Compound  Symmetry  Theory  Result
monoclinic potassium lithium silver bromide (KLiAgBr3)  P21/m, monoclinic  r2SCAN+rVV10  hull distance 28 meV atom⁻¹; cohesive energy of the solid 3.05 eV atom⁻¹; calculated density 4.02 g/cm3
Bi3S4Cl  C2/m  r2SCAN+rVV10  hull distance 11 meV atom⁻¹; cohesive energy of the solid 3.24 eV atom⁻¹; calculated density 6.70 g/cm3; DFT+SOC formation energy -0.460 eV atom⁻¹
RaFe2S3  Amm2  r²SCAN  hull distance 0.0 meV atom⁻¹; cohesive energy of the solid 4.50 eV atom⁻¹; calculated density 5.16 g/cm3; DFT+SOC formation energy -1.222 eV atom⁻¹
Rb3K3CaBr8  R-3m  r2SCAN+rVV10  hull distance 21 meV atom⁻¹; cohesive energy of the solid 3.33 eV atom⁻¹; calculated density 2.99 g/cm3
monoclinic rubidium vanadium chloride (Rb3VCl6)  C2/c, monoclinic  r2SCAN+U+rVV10  hull distance 0.0 meV atom⁻¹; calculated density 3.04 g/cm3
monoclinic potassium magnesium zirconium selenide (K2MgZr2Se6)  C2/m, monoclinic  r2SCAN+rVV10  hull distance 0.0 meV atom⁻¹; cohesive energy of the solid 4.48 eV atom⁻¹; calculated density 4.15 g/cm3
tetragonal protactinium plutonium oxide (PaPuO6)  I4/m, tetragonal  r²SCAN  hull distance 129 meV atom⁻¹; cohesive energy of the solid 6.23 eV atom⁻¹; calculated density 6.59 g/cm3; DFT+SOC formation energy -2.981 eV atom⁻¹
orthorhombic MgTe2F10  Ibam, orthorhombic  r2SCAN+rVV10  hull distance 55 meV atom⁻¹; cohesive energy of the solid 3.79 eV atom⁻¹; calculated density 4.44 g/cm3; DFT+SOC formation energy -2.574 eV atom⁻¹
C6H14F2MoN2O4  C2/c  r2SCAN+rVV10  hull distance 162 meV atom⁻¹; cohesive energy of the solid 4.42 eV atom⁻¹; calculated density 1.97 g/cm3
monoclinic C4H5N2O3P  P21/c, monoclinic  r2SCAN+rVV10  hull distance 256 meV atom⁻¹; cohesive energy of the solid 4.87 eV atom⁻¹; calculated density 1.73 g/cm3
monoclinic cesium thorium sulfide (CsThS3)  C2/m, monoclinic  r2SCAN+rVV10  hull distance 68 meV atom⁻¹; cohesive energy of the solid 5.10 eV atom⁻¹; calculated density 4.90 g/cm3; DFT+SOC formation energy -1.831 eV atom⁻¹
orthorhombic ordered Sr0.5Ca0.5CdO2  Cmmm, orthorhombic  r²SCAN  hull distance 29 meV atom⁻¹; cohesive energy of the solid 4.33 eV atom⁻¹; calculated density 6.11 g/cm3